Calculated properties

MgCd2S3 [P-3m1, No. 164]; LDA; unit cell volume 110.1 Å³; number of formula units Z 1
scandium tantalate [P-4m2, No. 115]; MACE-MPA-0+D3(BJ) (machine-learned potential); unit cell volume (6 atoms) 63.09 Å³